Calculated properties

PET-OMat-S (machine-learned potential) predicts that V2PBr (Amm2) (remark: doubtful) has a conventional cell volume (8 atoms) of 141.2 Å³. MACE-MPA-0+D3(BJ) (machine-learned potential) predicts that InGaAlAs3 (P3m1, #156) has a conventional cell volume of 147.6 Å³, a number of formula units Z of 1 and a volume per atom of 24.60 Å³. PET-OMat-S (machine-learned potential) predicts that MgI2 (I-42d, #122) (remark: doubtful: it relaxed to a cell whose proportions differ from the given one's by over 8%) has a conventional cell volume of 564.4 Å³, a number of atoms in the cell of 12 and a volume per atom of 47.03 Å³. r2SCAN+U predicts that BaCu2O4 (Pnma) has a conventional cell volume of 438.5 Å³, a number of formula units Z of 4 and a volume per atom of 15.66 Å³. GGA-PBE gives cubic PbTiO3 (Pm-3m) a conventional cell volume (Z = 1) of 62.50 Å³. r2SCAN+rVV10 predicts that AuWSe3 (P-1, #2) has a conventional cell volume of 1345 Å³ and a number of atoms in the cell of 60. r2SCAN+D3(BJ) gives Na2AgAuF8 (Fmmm, #69) a conventional cell volume of 633.3 Å³ and a number of atoms in the cell of 48. GGA-PBEsol predicts that Cs2TlGaCl6 (Fm-3m, #225) has a conventional cell volume of 1223 Å³ and a number of atoms in the cell of 40. HSE06 predicts that Ni2Cu (P-3m1, #164) (remark: doubtful) has a conventional cell volume of 34.06 Å³, a number of atoms in the cell of 3 and a volume per atom of 11.35 Å³. GGA-PBEsol gives SrScSn2Si2 (Amm2, #38) a conventional cell volume (Z = 2) of 272.8 Å³ and a volume per atom of 22.73 Å³. PET-OMat-S (machine-learned potential) predicts that SnGeHf2O8 (Cmm2, #35) has a conventional cell volume (24 atoms) of 286.4 Å³. PBE+U predicts that K2Mn2F7 (Imma, #74) has a conventional cell volume (44 atoms) of 697.0 Å³ and a volume per atom of 15.84 Å³.